Calculated properties

formula	space group	method	single-crystal elastic constant C11 [GPa]	single-crystal elastic constant C12 [GPa]	single-crystal elastic constant C13 [GPa]	single-crystal elastic constant C33 [GPa]	single-crystal elastic constant C44 [GPa]	single-crystal elastic constant C66 [GPa]
Zr4In2N	I41/amd, no. 141	r2SCAN meta-GGA	235	96.2	74.9	168	40.0	89.8